Ni3InPbS2 [No. 166] | r2SCAN | total spin moment 0.00 μB per formula unit
Cu4TiS4 [I-42m] | HSEsol | total spin moment 0.00 μB per formula unit
Mo2FePt9 [No. 123] | r2SCAN+rVV10 (remark: another spin order may be lower) | total spin moment 7.84 μB per formula unit
Co2AgRu4 [No. 44] | LDA (remark: another spin order may be lower) | total spin moment 1.32 μB per formula unit
TaSe2 [No. 187] | r2SCAN+rVV10 | total spin moment 0.8 μB per formula unit
Pb2LuSbO6 [No. 14] | r2SCAN | total spin moment 0.00 μB per formula unit
Zr2RhPtCuSn2 [No. 160] | r2SCAN+rVV10 | total spin moment 0.00 μB per formula unit
FeNiB2 [No. 74] | PBEsol (remark: another spin order may be lower) | total spin moment 0.74 μB per formula unit
CrVZrN3 [No. 156] | PBEsol (remark: another spin order may be lower) | total spin moment 2.24 μB per formula unit
Au3O2(CO3) [No. 2] | r2SCAN+rVV10 | total spin moment 0.00 μB per formula unit
Fe4AlSi3 [No. 166] | r2SCAN | total spin moment 0.00 μB per formula unit
B2 MnNi | PBE (remark: not the ground state) | total spin moment 0.00 μB per formula unit
Co4BiB3O10 [No. 8] | PBE+U | total spin moment 0.00 μB per formula unit
FeCoNi5Pt [No. 71] | rVV10 (remark: another spin order may be lower) | total spin moment 7.98 μB per formula unit
ScIr3 [P4/mmm] | r2SCAN | total spin moment 0.00 μB per formula unit
MnCo2Ni [No. 123] | BEEF-vdW (remark: another spin order may be lower) | total spin moment 6.81 μB per formula unit
CrMn2Pt [No. 225] | MS-PBEl (remark: doubtful; another spin order may be lower) | total spin moment 5.20 μB per formula unit
BaAlNpN3 [Cmcm] | r2SCAN | total spin moment 0.00 μB per formula unit
LiZn4As3 [No. 73] | r2SCAN | total spin moment 0.00 μB per formula unit
Ga4Fe4N [I4/mmm] | OFR2 (remark: another spin order may be lower) | total spin moment 2.55 μB per formula unit
chalcopyrite ZnGeSb2 | r2SCANh | total spin moment 0.00 μB per formula unit
CuTe2Cl [P21/c] | r2SCAN+D4 | total spin moment 0.00 μB per formula unit
Tc5Pt4B3 [No. 156] | r2SCAN | total spin moment 0.00 μB per formula unit
SrPdSe [Cmcm] | r2SCAN | total spin moment 0.00 μB per formula unit
AgTiVO5 [No. 33] | r2SCAN | total spin moment 0.00 μB per formula unit
Gd2PtAl12 [P4/nbm] | PBE+U | total spin moment 0.00 μB per formula unit
Cd14SnTe16 [I-42m] | r2SCAN+rVV10 | total spin moment 0.00 μB per formula unit
PbHf2O6 [P42/mnm] | r2SCAN+rVV10 | total spin moment 0.00 μB per formula unit
NiZnAl10Ge2 [No. 107] | PBEsol | total spin moment 0.00 μB per formula unit
MgTe2 [No. 58] | HSEsol | total spin moment 0.00 μB per formula unit
Bi2IrO7 [No. 2] | r2SCAN+rVV10 | total spin moment 0.00 μB per formula unit
Ru3Ir7 [C2/m] | r2SCAN | total spin moment 0.00 μB per formula unit